DFT results

| formula | symmetry | system | functional | remark | result |
|---|---|---|---|---|---|
| Sr3Au4Al7 intermetallic | No. 12 | - | r²SCAN | - | nearest-neighbour bond length d(Au–Al) 2.62 Å; nearest-neighbour bond length d(Sr–Au) 3.18 Å |
| nickel bismuth telluride (NiBiTe) | No. 156 | (11-20)-oriented surface, 16.0 Å film | SG4 | doubtful: it includes the strain energy of another functional's geometry | surface energy 0.79 J m-2 |
| SrSe(100) with a δ-NbN(100) overlayer | - | - | r2SCAN+rVV10 | - | minimum distance across the interface d_min 3.05 Å; interface dipole 0.643 eV |
| K6InTe4Cl | No. 186 | - | r2SCAN+rVV10 | - | In-site V_zz 0.47 ×10²¹ V/m²; asymmetry parameter of the electric field gradient at In 0.00; absolute value of eQV_zz/h at the indium nucleus 8.86 MHz; highest ν_NQR(In) 1.48 MHz; Cl-site V_zz -0.008 ×10²¹ V/m²; asymmetry parameter of the electric field gradient at Cl 0.00 |
| scandium titanium tin oxide (Sc2Ti2Sn2O) | No. 139 | F_O center, 1 in 5 | HISS | doubtful: the cells may differ in a second way, such as a distortion that only some of them made, so their differences needn't come from the stated change | average DOS within approximately ±0.4 eV of the Fermi level 0.551 states/eV per atom |
| Rb2GeF4 | No. 63 | - | r²SCAN | - | calculated minimum direct energy gap 3.23 eV |
| SrPt2InGe | P21/m | - | r²SCAN | - | Sr-site V_zz 2.79 ×10²¹ V/m²; asymmetry parameter of the electric field gradient at Sr 0.42; absolute value of eQV_zz/h at the strontium nucleus 20.6 MHz; highest ν_NQR(Sr) 3.38 MHz; In-site V_zz -3.53 ×10²¹ V/m²; asymmetry parameter of the electric field gradient at In 0.46 |
| Mg2ZrNi9 intermetallic | No. 166 | - | r²SCAN | - | Mg-site V_zz 0.09 ×10²¹ V/m²; asymmetry parameter of the electric field gradient at Mg 0.00; absolute value of eQV_zz/h at the magnesium nucleus 0.423 MHz; highest ν_NQR(Mg) 0.127 MHz; Zr-site V_zz 8.40 ×10²¹ V/m²; asymmetry parameter of the electric field gradient at Zr 0.00 |